CuGa3 (#123)
functional: r²SCAN
(ρλ)_max (worst transport axis): 10.3 ×10⁻¹⁶ Ω m²

BaAu11Ga (#12)
functional: r²SCAN
(ρλ)_max (worst transport axis): 24.0 ×10⁻¹⁶ Ω m²

PtAu2Sn3 (R-3c)
functional: r²SCAN
(ρλ)_max (worst transport axis): 14.5 ×10⁻¹⁶ Ω m²

Nb2CoSi2 (#12)
functional: r²SCAN
(ρλ)_max (worst transport axis): 48.4 ×10⁻¹⁶ Ω m²

Y2MgCu3Ge4 (#115)
functional: r²SCAN
(ρλ)_max (worst transport axis): 59.1 ×10⁻¹⁶ Ω m²

ZrNb4Mo5 (#123)
functional: r²SCAN
(ρλ)_max (worst transport axis): 9.46 ×10⁻¹⁶ Ω m²

CaPd4As2 (#65)
functional: r²SCAN
(ρλ)_max (worst transport axis): 19.5 ×10⁻¹⁶ Ω m²

Ag3Ni2RhO6 (C2/m)
functional: r2SCAN+U
(ρλ)_max (worst transport axis): 36.3 ×10⁻¹⁶ Ω m²
transport spin polarization: 100 %

YFe4B4 (#86)
functional: r²SCAN
(ρλ)_max (worst transport axis): 49.7 ×10⁻¹⁶ Ω m²

La2IrAuC (#123)
functional: r²SCAN
(ρλ)_max (worst transport axis): 17.8 ×10⁻¹⁶ Ω m²

Y2Ni4Ge3Sb (#115)
functional: r²SCAN
(ρλ)_max (worst transport axis): 17.0 ×10⁻¹⁶ Ω m²

Sc5Cu2Sb (I4/mcm)
functional: r²SCAN
(ρλ)_max (worst transport axis): 29.3 ×10⁻¹⁶ Ω m²